Computed values

r²SCAN+SOC predicts that PtSBr<sub>2</sub> (P-1, triclinic) has a valence spin splitting of 0.00 meV, a valence spin splitting coefficient α of 0.00 eV Å, a conduction spin splitting of 0.00 meV and a conduction spin splitting coefficient α of 0.00 eV Å.
r²SCAN+SOC gives KAg2AsCl6 (R3) a valence spin splitting of 0.00 meV, a conduction spin splitting of 16 meV and a conduction spin splitting coefficient α of 0.27 eV Å.
r²SCAN+SOC predicts that C<sub>13</sub>H<sub>19</sub>NO<sub>2</sub> (Cc, monoclinic) has a valence spin splitting of 0.00 meV and a conduction spin splitting of 0.00 meV.
r²SCAN+SOC gives SrHf<sub>2</sub>F<sub>10</sub> (C2/c, monoclinic) a valence spin splitting of 0.00 meV, a valence spin splitting coefficient α of 0.00 eV Å, a conduction spin splitting of 0.00 meV and a conduction spin splitting coefficient α of 0.00 eV Å.
r²SCAN+SOC predicts that Na<sub>2</sub>TlCl<sub>5</sub> (Cmcm, orthorhombic) has a valence spin splitting of 0.00 meV, a valence spin splitting coefficient α of 0.00 eV Å, a conduction spin splitting of 0.00 meV and a conduction spin splitting coefficient α of 0.00 eV Å.
r²SCAN+SOC predicts that CoAuS2 (R-3m) has a valence spin splitting of 0.00 meV, a valence spin splitting coefficient α of 0.00 eV Å, a conduction spin splitting of 0.00 meV and a conduction spin splitting coefficient α of 0.00 eV Å.
r²SCAN+SOC predicts that CdPdO3 (R-3) has a valence spin splitting of 0.00 meV, a valence spin splitting coefficient α of 0.00 eV Å, a conduction spin splitting of 0.00 meV and a conduction spin splitting coefficient α of 0.00 eV Å.
r²SCAN+SOC predicts that C<sub>9</sub>H<sub>10</sub>N<sub>4</sub>O<sub>2</sub>S (P-1, triclinic) has a valence spin splitting of 0.00 meV, a valence spin splitting coefficient α of 0.00 eV Å, a conduction spin splitting of 0.00 meV and a conduction spin splitting coefficient α of 0.00 eV Å.
r²SCAN+SOC predicts that Li<sub>2</sub>YScSe<sub>4</sub> (P2/m, monoclinic) has a valence spin splitting of 0.00 meV, a valence spin splitting coefficient α of 0.00 eV Å, a conduction spin splitting of 0.00 meV and a conduction spin splitting coefficient α of 0.00 eV Å.
r²SCAN+SOC predicts that PbPaF<sub>7</sub> (P2<sub>1</sub>/m, monoclinic) has a valence spin splitting of 0.00 meV, a valence spin splitting coefficient α of 0.00 eV Å, a conduction spin splitting of 0.00 meV and a conduction spin splitting coefficient α of 0.00 eV Å.
r²SCAN+SOC gives C<sub>26</sub>H<sub>20</sub>O<sub>4</sub> (P-1, triclinic) a valence spin splitting of 0.00 meV, a valence spin splitting coefficient α of 0.00 eV Å, a conduction spin splitting of 0.00 meV and a conduction spin splitting coefficient α of 0.00 eV Å.
r²SCAN+SOC gives NH4Br (P-43m) a valence spin splitting of 0.00 meV and a conduction spin splitting of 0.00 meV.
r²SCAN+SOC gives Li<sub>6</sub>NClF<sub>2</sub> (C2/m, monoclinic) a valence spin splitting of 0.00 meV, a valence spin splitting coefficient α of 0.00 eV Å, a conduction spin splitting of 0.00 meV and a conduction spin splitting coefficient α of 0.00 eV Å.
r²SCAN+SOC predicts that KTlZrTe<sub>3</sub> (P2<sub>1</sub>/m, monoclinic) has a valence spin splitting of 0.00 meV, a valence spin splitting coefficient α of 0.00 eV Å, a conduction spin splitting of 0.00 meV and a conduction spin splitting coefficient α of 0.00 eV Å.
r²SCAN+SOC predicts that PbCl2-type SrF<sub>2</sub> has a valence spin splitting of 0.00 meV, a valence spin splitting coefficient α of 0.00 eV Å, a conduction spin splitting of 0.00 meV and a conduction spin splitting coefficient α of 0.00 eV Å.
r²SCAN+SOC predicts that C<sub>4</sub>H<sub>6</sub>N<sub>4</sub>O<sub>7</sub> (P-1, triclinic) has a valence spin splitting of 0.00 meV, a valence spin splitting coefficient α of 0.00 eV Å, a conduction spin splitting of 0.00 meV and a conduction spin splitting coefficient α of 0.00 eV Å.